Simulation summary

Crystal & Symmetry & Theory & Remark & Result \\
\hline
tetragonal Hf$_{2}$Mo$_{3}$Si$_{4}$ & P4$_{1}$2$_{1}$2, tetragonal & r2SCAN & - & net magnetic moment μ 0.00 μB/atom \\
monoclinic Ba$_{2}$SrGe$_{2}$ & C2/c, monoclinic & r2SCAN & - & distance between nearest germanium atoms 2.60 Å; first-neighbor distance r(Sr–Ge) 3.15 Å; first-neighbor distance r(Ba–Ge) 3.35 Å \\
monoclinic V$_{6}$Mo$_{3}$Cr & P2$_{1}$/m, monoclinic & r2SCAN & metallic, and in good metals electrons carry most of the heat & bulk/shear modulus ratio 2.83; longitudinal acoustic velocity 5.60 km s⁻¹; shear wave velocity 2.75 km s⁻¹; average sound speed v$_{avg}$ 3.08 km s⁻¹; Debye characteristic temperature 382 K; lower limit of lattice thermal conductivity 1.1 W/m-K \\
tetragonal Zr$_{2}$RuPtSb$_{2}$ & I-42d, tetragonal & r2SCAN & - & mean onsite force constant of the zirconium atoms 190 N/m; mean onsite force constant of the ruthenium atoms 209 N/m; mean onsite force constant of the platinum atoms 172 N/m; mean onsite force constant of the antimony atoms 175 N/m \\